Simulation summary

Q: What does r2SCAN+U+rVV10 give for Fe2CdI8 in C2/m, monoclinic?
A: The size of the spin moment per iron atom with spin-orbit interaction included is 3.78 Bohr magnetons.